| Crystal | Symmetry | Method | Result |
|---|---|---|---|
| Ca<sub>2</sub>PdZn<sub>5</sub> | No. 63 | r²SCAN | Ca 3d partial density of states at the Fermi level per eV per Ca atom 0.50; Pd 4d partial density of states at the Fermi level per eV per Pd atom 0.13; Zn 3d partial density of states at the Fermi level per eV per Zn atom 0.007 |
| C<sub>30</sub>H<sub>16</sub>Cl<sub>2</sub>CuN<sub>4</sub>O<sub>4</sub> | No. 2 | HSE | theoretical energy band gap 2.37 eV |